With DFT-PBEsol, we obtain for zinc-blende GaAs (F-43m) a lattice parameter a of 5.661 Å, a density ρ of 5.297 g/cc and a mean nearest-neighbor separation of 2.451 Å. In experiments on GaAs (F-43m), a = 5.65 Å (300 K) and the density is 5.318 g/cm³ (cubic, 300 K).